Compound, Symmetry, Case, Method, Remark, Result
Mg4Ni3In8, P-4m2, -, r²SCAN, -, interband ε2 (3 eV) 11; interband ε2 (5 eV) 3.0
rhombohedral YOF, R-3m, -, r²SCAN, -, mean Bader basin volume (Y) 12.1 Å³; mean Bader basin volume (O) 14.5 Å³; mean Bader basin volume (F) 12.7 Å³
La2RhIr4B4, Fmmm, -, r²SCAN, -, absorption of a small sphere in water (400 to 700 nm) 13 μm²/μm³; absorption of a small sphere in water (700 to 1350 nm) 4.2 μm²/μm³
Ca2CuAu4Ga3, P-4m2, -, r²SCAN, -, mean Bader basin volume (Ca) 14.5 Å³; mean Bader basin volume (Cu) 15.4 Å³; mean Bader basin volume (Au) 26.6 Å³; mean Bader basin volume (Ga) 16.4 Å³
MgHfPt4Si2, Amm2, -, r²SCAN, -, plasma frequency 3.61 eV; rms Fermi velocity 6.11 ×10⁵ m/s; resistivity times mean free path 24.6 ×10⁻¹⁶ Ω m²; lowest plasma frequency 2.61 eV; highest plasma frequency 5.03 eV; resistivity times mean free path along best axis 13.1 ×10⁻¹⁶ Ω m²
Na2Li2CoTeO6, C2, -, r2SCAN+U shifted to the HSE06 gap, -, onset of direct absorption at 1 per μm 4.39 eV; computed onset above band gap 0.79 eV; onset of direct absorption at 10 per μm 5.26 eV; direct absorption at 589 nm 0.00 per μm; efficiency of an ideal solar cell 0.5 μm thick by direct absorption 0.0 %
BaMg2F7, Cmmm, -, r²SCAN, -, Curie Weiss temperature -4.1 K
GdCuAl, P-62m, -, r²SCAN, -, quadrupole coupling size (Al) 2.69 MHz; highest NQR line (Al) 0.791 MHz
Na2SrVO(PO4)2, Pnma, -, r2SCAN+U, -, bulk modulus 88 GPa
Li2InGaO4, I-4, at p = 3 GPa, r²SCAN, -, lowest optical phonon at the zone centre (negative if imaginary) 153.7 cm⁻¹
Co2Ir4GaAl, P4/mmm, -, r2SCAN+rVV10, -, bulk modulus 264 GPa
a-Nb28.57O71.43, -, "silver at an interstitial site, site-to-site average", HSE06, this method failed its lab check; a learned potential made the glass; only 1 of 6 sites gave a value, effective correlation energy U (charge +2) 0.40 eV